Calculated properties

Q: What does DFT-PBEsol give for tetragonal bismuth oxyselenide (I4/mmm, #139)?
A: The unit cell volume (10 atoms) is 182.4 Å³.

Q: What does rSCAN give for tetragonal RhTa<sub>2</sub>V (P4/mmm, #123)?
A: The volume of the conventional unit cell (Z = 1) is 62.65 Å³ and the volume per atom is 15.66 Å³.